DFT results

revPBE gives ScC2 (P6/mmm) a unit cell volume of 25.58 Å³, a number of atoms in the cell of 3 and a volume per atom of 8.527 Å³.
PBEsol gives Ge4S2SeTe (Cm, no. 8) a unit cell volume of 347.9 Å³ and a number of formula units Z of 2.
SOGGA gives ZnPtHf4 (P4/mmm, no. 123) a unit-cell volume (6 atoms) of 112.4 Å³.
PET-OMat-S (machine-learned potential) predicts that CaP3 (C2/m) has a volume of the conventional unit cell (16 atoms) of 323.5 Å³.
rSCAN gives InPd4Sr (F-43m, no. 216) a conventional cell volume of 452.4 Å³ and a number of formula units Z of 4.
r2SCAN+rVV10 predicts that C10H17Br2N3 (P2_1, no. 4) has a volume of the unit cell (Z = 2) of 633.6 Å³.
r2SCAN predicts that Pt3RhNi3 (R-3, no. 148) has a cell volume (hexagonal axes, 42 atoms) of 559.0 Å³.
r2SCAN gives Zr5ZnSb3 (P63/mcm) a volume of the conventional unit cell (Z = 2) of 377.6 Å³.
LAK gives BiAgCs2Br6 double perovskite a unit-cell volume of 1510 Å³, a number of formula units Z of 4 and a volume per atom of 37.75 Å³.
PBEsol gives Ru3LaB2 (P6/mmm, no. 191) a unit-cell volume of 79.77 Å³ and a number of formula units Z of 1.
LDA gives HfSnO3 (R3m, no. 160) a cell volume (hexagonal axes, 15 atoms) of 206.8 Å³ and a volume per atom of 13.78 Å³.
r2SCAN+rVV10 predicts that CdPb3Te4 (Pm-3m, no. 221) has a volume of the conventional unit cell (8 atoms) of 260.4 Å³.